{"formula": "TaSrTeO6", "sg": "P-31c, #163", "xc": "r2SCAN", "bulk resistivity times mean free path along the axis where the product is largest [×10⁻¹⁶ Ω m²]": 542}
{"formula": "AgCu3", "sg": "P4/nmm, #129", "xc": "r2SCAN", "bulk resistivity times mean free path along the axis where the product is largest [×10⁻¹⁶ Ω m²]": 8.46}
{"formula": "Ag2Au8Bi", "sg": "C2/m", "xc": "r2SCAN", "bulk resistivity times mean free path along the axis where the product is largest [×10⁻¹⁶ Ω m²]": 19.7}
{"formula": "Pt6Ni5Ta", "sg": "Cmmm, #65", "xc": "r2SCAN", "bulk resistivity times mean free path along the axis where the product is largest [×10⁻¹⁶ Ω m²]": 13.0, "spin polarization of the current [%]": 25}
{"formula": "Y2LaTe3", "sg": "P-3m1, #164", "xc": "r2SCAN+rVV10", "bulk resistivity times mean free path along the axis where the product is largest [×10⁻¹⁶ Ω m²]": 15.0}
{"formula": "La3Sb3N", "sg": "C2/m, #12", "xc": "r2SCAN+rVV10", "bulk resistivity times mean free path along the axis where the product is largest [×10⁻¹⁶ Ω m²]": 210}
{"formula": "Pd3Sr3Si", "sg": "C2/m, #12", "xc": "r2SCAN", "bulk resistivity times mean free path along the axis where the product is largest [×10⁻¹⁶ Ω m²]": 62.3}
{"formula": "RhPd5Te12", "sg": "C2/m, #12", "xc": "r2SCAN+rVV10", "bulk resistivity times mean free path along the axis where the product is largest [×10⁻¹⁶ Ω m²]": 33.1}
{"formula": "Sn6AuTi10", "sg": "P-31m, #162", "xc": "r2SCAN", "bulk resistivity times mean free path along the axis where the product is largest [×10⁻¹⁶ Ω m²]": 34.2, "spin polarization of the current [%]": 9}
{"formula": "La4Rh3Ge", "sg": "Pmm2", "xc": "r2SCAN", "bulk resistivity times mean free path along the axis where the product is largest [×10⁻¹⁶ Ω m²]": 31.5}
{"formula": "GaPt3Y4", "sg": "Pmm2, #25", "xc": "r2SCAN", "bulk resistivity times mean free path along the axis where the product is largest [×10⁻¹⁶ Ω m²]": 51.2}
{"formula": "CaIr2Ga2", "sg": "I4/mmm", "xc": "r2SCAN", "bulk resistivity times mean free path along the axis where the product is largest [×10⁻¹⁶ Ω m²]": 51.5}